* AlTaN₂(101̄1) slab in P6₃/mmc: r2SCAN surface energy 2.59 J/m2